Computed values

Within PET-OMat-S (machine-learned potential), IrRu4V5 (P4/mmm, No. 123) is found to have a unit cell volume of 137.4 Å³ and a number of formula units Z of 1. SnCuYS3 (P21/m, No. 11) was studied in DFT (r2SCAN), where its unit cell volume equals 265.1 Å³ and its number of formula units Z equals 2. Ga8Ni7 (Pm-3m, No. 221) was studied in DFT (r2SCAN), where its unit cell volume (Z = 1) equals 187.2 Å³. Tl2SbBi (P-4m2, No. 115) was studied in DFT (r2SCAN), where its unit cell volume equals 157.3 Å³ and its number of formula units Z equals 1.